- indium gallium zinc oxide [P2/m], Sn_In-F_i, alloy with ordered site occupancy: HSE06 hybrid DFT (remark: Sn_In–F_i(0) is lower with its parts further apart; Sn_In–F_i can rearrange into a lower defect; F_i can rearrange into a lower defect) binding energy E_b (energy cost of separating the pair) for Sn_In^{+} + F_i^{-} -> (Sn_In-F_i)^{0} 0.20 eV
- monoclinic hafnium dioxide [P2_1/c], Ba_Hf-Ba_Hf: HSE06 hybrid DFT (remark: a lower state of Ba_Hf–Ba_Hf(+1) may be missing; the host may rearrange around Ba_Hf(+1); a lower state of Ba_Hf(+1) may be missing; the host may rearrange around Ba_Hf(0)) binding energy E_b (energy cost of separating the pair) for Ba_Hf^{0} + Ba_Hf^{+} -> (Ba_Hf-Ba_Hf)^{+} 1.94 eV
- HfZrO4 [Pc], vacancy of O next to a vacancy of Zr, an ordered alloy: r2SCAN meta-GGA (remark: v_Zr can rearrange into a lower defect) binding energy E_b (energy cost of separating the pair) for V_O^{2+} + V_Zr^{4-} -> (V_O-V_Zr)^{2-} 2.95 eV, binding energy E_b (energy cost of separating the pair) for V_O^{+} + V_Zr^{4-} -> (V_O-V_Zr)^{3-} 1.72 eV, binding energy E_b (energy cost of separating the pair) for V_O^{0} + V_Zr^{4-} -> (V_O-V_Zr)^{4-} 0.25 eV